Calculated properties

Crystal; Space group; Method; Direct absorption edge (α = 1 μm⁻¹) [eV]; Computed energy difference ΔE (absorption onset minus band gap) [eV]; Direct absorption edge (α = 10 μm⁻¹) [eV]; Direct-transition absorption coefficient α(589 nm) [per μm]; Photovoltaic efficiency limit of a 0.5 μm film from direct optical transitions [%]
SrLiCsCl₄; P2₁/m; r2SCAN+rVV10 shifted to the HSE06 gap; 6.78; 0.28; 7.48; 0.00; 0.0
In₃SeF₇; P3m1; r2SCAN+rVV10 shifted to the HSE06 gap; 3.97; 0.09; 4.66; 0.00; 0.0